formula & space group & method & remark & result \\
\hline
ZrTaSiN & R3m & DFT (LDA) & - & conventional cell volume (hexagonal axes) 169.3 Å³; number of formula units Z 3 \\
Sc$_{3}$BAl$_{2}$N$_{6}$ & Amm2 & DFT-r2SCAN & - & unit cell volume 269.5 Å³; number of formula units Z 2; volume per atom 11.23 Å³ \\
Ba$_{3}$Fe$_{3}$Ge$_{2}$NbO$_{14}$ & P321 & DFT-HSE06 & - & volume of the unit cell (23 atoms) 343.8 Å³ \\
Ag2Cu & I4/mcm & rMS-RPBEl & - & cell volume 189.5 Å³; number of formula units Z 4 \\
Rb2NbF6 & P-3m1 & DFT-r2SCAN & - & unit-cell volume 151.1 Å³; number of formula units Z 1 \\
C$_{14}$H$_{12}$BrNO & P$\bar{1}$ & r2SCAN+rVV10 & - & cell volume V 563.2 Å³; number of formula units Z 2 \\
manganese monosulfide & Fm$\bar{3}$m & DFT-PBEsol & not the ground state & conventional cell volume (8 atoms) 122.2 Å³ \\
gold trifluoride & R$\bar{3}$m & PET-OMAD-S (machine-learned potential) & - & cell volume (hexagonal axes, 12 atoms) 214.9 Å³ \\
hexagonal Mo2 Re1 S8 Sn1 & P-6m2, hexagonal & PBE+D3(BJ) & - & unit cell volume (12 atoms) 221.6 Å³ \\
ScAlN$_{2}$ & R$\bar{3}$m & AM05 & - & unit cell volume (hexagonal axes) 117.0 Å³; number of formula units Z 3 \\
fcc palladium & - & optB88-vdW & - & unit cell volume 60.96 Å³; number of atoms in the cell 4; volume per atom 15.24 Å³ \\
GdNi$_{4}$Ga$_{4}$Al$_{4}$ & I4/mmm & PBE+U & - & cell volume V (26 atoms) 378.6 Å³ \\